First-principles data

Al₃CuGd (I4mm) by DFT-PBEsol -> conventional cell volume 180.2 Å³, number of atoms in the cell 10
GaAlSSe₂ (Imm2) by DFT-HSE06 -> volume of the conventional unit cell 552.2 Å³, number of atoms in the cell 20, volume per atom 27.61 Å³
B20 NiSi (P2₁3) by BLYP -> volume of the unit cell (Z = 4) 97.41 Å³
GaIn₅P₄As₂ (Cm) by DFT-r2SCAN -> unit cell volume (Z = 2) 615.5 Å³
Ru₂MgHo₂Si₃ (Cmcm) by DFT-r2SCAN -> cell volume V 578.9 Å³, number of formula units Z 4
ZrTi2VSi4 (Pmm2) by DFT-PBE -> cell volume V (Z = 1) 124.5 Å³
Na2TiTeO6 (R-3) by CAM-B3LYP+SOC -> unit-cell volume (hexagonal axes, Z = 3) 325.4 Å³, volume per atom 10.85 Å³
TaFePb₂O₆ (P4/mmm) by DFT-r2SCAN (remark: not the ground state; doubtful) -> volume of the unit cell (10 atoms) 128.4 Å³, volume per atom 12.84 Å³
Zn₂AgSc₄Mg (C2/m) by DFT-r2SCAN -> cell volume (16 atoms) 318.9 Å³
V₄Ta₂O₉ (P3̄c1) by DFT-r2SCAN -> unit cell volume 329.1 Å³, number of atoms in the cell 30
Al₄NbTi (Amm2) by r2SCAN+SOC -> unit cell volume 190.3 Å³, number of atoms in the cell 12
CaSr₅Se₆ (P6̄2m) by MACE-MPA-0 (machine-learned potential) -> volume of the unit cell (12 atoms) 368.6 Å³
AuLaS₂ (Pnnm) by DFT-r2SCAN -> unit-cell volume 205.3 Å³, number of formula units Z 2
PtPdMnMg (I4̄m2) by DFT-r2SCAN -> conventional cell volume 121.4 Å³, number of atoms in the cell 8
Ge₄S₂SeTe (R3m) by DFT-r2SCAN -> volume of the conventional unit cell (hexagonal axes) 562.7 Å³, number of formula units Z 3
BeCd₂O₃ (Cmcm) by DFT-r2SCAN -> unit cell volume 299.8 Å³, number of atoms in the cell 24